Calculated properties

[r2SCAN+D4] monoclinic BaSr₂O₃ (No. 15): volume per atom = 18 Å³ per atom
[PBEsol] cubic Y₆Al₂O (No. 225): volume per atom = 23 Å³ per atom
[r²SCAN] orthorhombic Pa₂CrSi₂ (No. 71): volume per atom = 19 Å³ per atom
[r²SCAN] monoclinic PaRuIn (No. 12): volume per atom = 22 Å³ per atom